Mg3SnTe4 (space group I-42m, No. 121) by r²SCAN+rVV10 => convex hull distance ΔE_hull 121 meV per atom, cohesive energy 3.09 eV/atom, calculated density 4.04 g/cm³, spin-orbit-corrected formation energy per atom -0.712 eV/atom
CuAlCOCl4 (space group P-1, No. 2), (001) slab, Cl termination above Cl and CuAlCO, from the bulk band edges by HSE06 => surface ionization potential 8.60 eV
Sr7ZnSn8O24 (space group P-4m2, No. 115) by r²SCANh => average volume per atom 12.9 Å³/atom
spinel MnGa2O4 by r2SCAN => maximum magnetic moment on an individual atom 3.99 μ_B, volume magnetization μ0M 0.00 T, FM stabilisation energy against the most favourable competing order -34 meV per magnetic atom; vs measured: ordered moment = 3.6 μB (cubic, for Mn, 4.2 K)
MgZn2As2 (space group P-3m1, No. 164), for T = 300 K by r2SCAN => cubic anharmonic force as a percentage of the harmonic force at classical thermal displacements 26, percentage contribution of four-phonon processes to the scattering of heat-carrying phonons 11, coherences' conductivity κC as a percentage of total lattice thermal conductivity 12
BaCo(PO4)F (space group P212121) by r²SCAN+U shifted to the HSE06 gap => absorption threshold for vertical transitions at α = 1 μm⁻¹ 4.84 eV, theoretical onset–gap separation (E_onset − E_gap) 0.00 eV, absorption threshold for vertical transitions at α = 10 μm⁻¹ 6.48 eV, 589 nm absorption coefficient due to k-conserving transitions 0.00 per μm, photovoltaic efficiency limit of a 0.5 μm film from direct optical transitions 0.0 %
BaAg2SiTe3Se (space group P1, No. 1), electron carriers by HSE06 + spin-orbit coupling => thermoelectric power at 300 K and a carrier density of 1e+18 cm⁻³ -373 μV K⁻¹, thermoelectric power at 300 K and a carrier density of 1e+19 cm⁻³ -184 μV K⁻¹, thermoelectric power at 300 K and a carrier density of 1e+20 cm⁻³ -54 μV K⁻¹
Pnma GdScO3(001) on Pnma SrZrO3(001) by r²SCAN+rVV10 with HSE06 band edges (remark: 4f levels left out) => valence band offset Ev(GdScO3) − Ev(SrZrO3) 0.50 eV, conduction band offset Ec(GdScO3) − Ec(SrZrO3) 1.48 eV
non-crystalline In–As–S (15 at.% In, 27 at.% As and 58 at.% S) by r²SCAN+rVV10 (remark: a learned potential made the glass; its conductivities tend to be high) => Cahill minimum lattice thermal conductivity at 300 K 0.38 W/(m K), glass-limit thermal conductivity from Cahill's formula for T ≫ ΘD 0.39 W/(m K), longitudinal acoustic (LA) sound velocity vLA 2.94 km s⁻¹, shear wave velocity 1.55 km s⁻¹
Ti2CN (space group R-3m, No. 166), (10-14) slab by r2SCAN => r2SCAN-calculated energy of nondissociative adsorption of NH3 -0.69 eV
Y6As5Se (space group C2/m, No. 12) by r2SCAN => C_abs/V of a small sphere in water (400–700 nm) 10 μm²/μm³, C_abs/V of a small sphere in water (700–1350 nm) 4.3 μm²/μm³
U4Co4GaAl (space group P4/m, No. 83) by PBEsol => magnetic moment 0.00 μB/atom